Simulation summary

Within r2SCAN + spin-orbit coupling, holes in ordered Ba₀.₇₅Sr₀.₂₅S (space group Cmmm, #65) is found to have a S (600 K, doping 1e+18 cm⁻³) of 738 uV/K, a S (600 K, doping 1e+19 cm⁻³) of 540 uV/K, a S (600 K, doping 1e+20 cm⁻³) of 346 uV/K and a S (600 K, doping 1e+21 cm⁻³) of 174 uV/K.
Electrons in lanthanum platinum gallium oxide La₃PtGa₅O₁₄ (space group P321, #150) was studied in r2SCAN + spin-orbit coupling (remark: The electrons are so heavy that they may hop rather than move in bands, which the calculation assumes), where its S (600 K, doping 1e+18 cm⁻³) equals -777 uV/K, its S (600 K, doping 1e+19 cm⁻³) equals -579 uV/K, its S (600 K, doping 1e+20 cm⁻³) equals -380 uV/K and its S (600 K, doping 1e+21 cm⁻³) equals -184 uV/K.
Within HSE06 + spin-orbit coupling, electrons in copper mercury aluminum sulfide CuHg₂AlS₄ (space group I4̄, #82) is found to have a S (600 K, doping 1e+18 cm⁻³) of -356 uV/K, a S (600 K, doping 1e+19 cm⁻³) of -173 uV/K and a S (600 K, doping 1e+20 cm⁻³) of -56 uV/K.
Within r2SCAN + spin-orbit coupling, electrons in ordered Hf₀.₇₅Zr₀.₂₅O₂ (space group P1̄, #2) is found to have a S (600 K, doping 1e+18 cm⁻³) of -689 uV/K, a S (600 K, doping 1e+19 cm⁻³) of -491 uV/K, a S (600 K, doping 1e+20 cm⁻³) of -296 uV/K and a S (600 K, doping 1e+21 cm⁻³) of -123 uV/K.